Simulation summary

crystal, space group, case, theory, remark, result
C20H16Br2, P-1, under 1.5 GPa, r2SCAN+D4, doubtful, hole mass (harmonic mean over directions) 3.238 m_e
ordered Si0.5Ge0.5S2, P-3m1, "(1,1) superlattice", LDA, -, hole mass (harmonic mean over directions) 0.488 m_e; shear modulus (Hill average) 32.15 GPa; Young's modulus (Hill average) 78.48 GPa; elastic constant C11 193.1 GPa; elastic constant C12 47.10 GPa; elastic constant C13 12.65 GPa
AlGaIn2Se2Te2, P1, -, MS0, -, hole mass (harmonic mean over directions) 0.472 m_e
MgSn3O4, I4mm, "sheet, 1 layer", LDA, "doubtful: differences from other cells or methods may come from unequal k-meshes, smearings or other settings", hole mass (harmonic mean over directions) 2.531 m_e
NaScPb2O6, R3, -, WC, doubtful, hole mass (harmonic mean over directions) 3.278 m_e
C3H5AuClN, P21/m, under 2 GPa, r2SCAN+D3(BJ), doubtful: two programs disagree under rVV10, hole mass (harmonic mean over directions) 2.331 m_e
Br3InTl, R3, -, PBEsol, -, hole mass (harmonic mean over directions) 0.910 m_e; shear modulus (Hill average) 4.33 GPa; Young's modulus (Hill average) 11.97 GPa; elastic constant C11 25.46 GPa; elastic constant C12 18.33 GPa; elastic constant C13 14.90 GPa
Al6As2PSb3, P3m1, -, SCAN+rVV10, -, hole mass (harmonic mean over directions) 0.280 m_e
NbO5V, P21/m, -, r2SCAN+D3(BJ), doubtful, hole mass (harmonic mean over directions) 2.223 m_e
N6Sb4Se, Pnnm, -, r2SCAN, -, hole mass (harmonic mean over directions) 1.847 m_e
AgCrP2S6, P2/c, -, rev-vdW-DF2, not the ground state; doubtful, hole mass (harmonic mean over directions) 2.089 m_e
AlAsGa4P4, Imm2, -, r2SCAN, -, hole mass (harmonic mean over directions) 0.253 m_e
ordered MoS1.5Te0.5, -, two-dimensional (2D) nanosheet, r2SCAN, -, hole mass (harmonic mean over directions) 3.062 m_e
K2Na2PoTe, P4mm, "(1,1) superlattice", mBJ+SOC, doubtful, hole mass (harmonic mean over directions) 0.843 m_e
O6PbSn2Sr, I-42m, under biaxial strain of +3% in the (100) plane, MN15-L, -, hole mass (harmonic mean over directions) 1.144 m_e; median energy of the optical transitions 7.865 eV
ordered Sn0.2Si0.8C, P3m1, -, GFN1-xTB (tight binding), -, hole mass (harmonic mean over directions) 1.135 m_e; shear modulus (Hill average) 121.8 GPa; Young's modulus (Hill average) 303.5 GPa; elastic constant C11 399.0 GPa; elastic constant C12 123.8 GPa
KAlSeS, C2, -, PBEsol, doubtful, hole mass (harmonic mean over directions) 2.165 m_e
As2Ba2Ca2O, I4/mmm, -, r2SCAN, -, hole mass (harmonic mean over directions) 0.300 m_e
CsCuSe, Cmcm, -, PBEsol+U, doubtful, hole mass (harmonic mean over directions) 1.159 m_e
HfO6Pb2Zr, R3m, -, r2SCAN-L, doubtful, hole mass (harmonic mean over directions) 0.917 m_e
C26H12Se8, P-1, using the C26H12S8 cell parameters, HSE06+D3(BJ), doubtful, hole mass (harmonic mean over directions) 0.845 m_e
WSSe, P-6m2, -0.5% biaxial strain in the (0001) plane, rev-vdW-DF2, -, "hole mass (harmonic mean over directions) 0.795 m_e; energy relative to the unstrained cell 0.850 meV/atom; mean in-plane stress, positive in tension -1.313 GPa"
F6PTl, R-3, -, PBEsol, -, hole mass (harmonic mean over directions) 2.276 m_e; shear modulus (Hill average) 5.92 GPa; Young's modulus (Hill average) 15.56 GPa; elastic constant C11 21.17 GPa; elastic constant C12 7.12 GPa; elastic constant C13 9.12 GPa
Al2GaN3, Imm2, -, MS2, doubtful, hole mass (harmonic mean over directions) 0.648 m_e